DFT results

When TiGaO3 (R3c) is calculated with DFT-PBEsol (remark: another spin order may be lower), the magnetic moment is 0.99 μB per formula unit. When Mo3B2S9 (P-62m) is calculated with r2SCAN+rVV10, the magnetic moment is 0.00 μB per formula unit.